DFT results

We ran r2SCAN meta-GGA on triclinic NiZr$_3$Te$_6$ in No. 2 and found that its volumetric mass density is 6.46 g/cm^3, its energy of cohesion is 4.47 eV atom⁻¹ and its N(E$_F$) is 0.16 per eV per atom.

When pyrite-type MgTe$_2$ is calculated with r2SCAN+rVV10, the volumetric mass density is 5.31 g/cm^3, the decomposition energy (negative if stable) is -29 meV/atom and the energy of cohesion is 2.99 eV atom⁻¹.